compound & space group & method & result \\
\hline
mercury vanadium telluride (HgV$_4$Te$_8$) & F$\bar{4}$3m & r2SCAN+rVV10 & mean Bader basin volume (Hg) 27.2 Å³; mean Bader basin volume (V) 11.9 Å³; mean Bader basin volume (Te) 34.1 Å³ \\
Tl$_2$UO$_2$Cl$_4$ & C2/m & r2SCAN+rVV10 & mean Bader basin volume (Tl) 29.7 Å³; mean Bader basin volume (U) 16.0 Å³; mean Bader basin volume (O) 16.7 Å³; mean Bader basin volume (Cl) 28.3 Å³ \\
hafnium titanium sulfide (HfTiS$_6$) & Pm & r2SCAN+rVV10 & mean Bader basin volume (Hf) 11.6 Å³; mean Bader basin volume (Ti) 9.0 Å³; mean Bader basin volume (S) 22.6 Å³ \\
Sr$_2$Ag intermetallic & C2/m & DFT (r2SCAN) & mean Bader basin volume (Sr) 34.6 Å³; mean Bader basin volume (Ag) 50.6 Å³ \\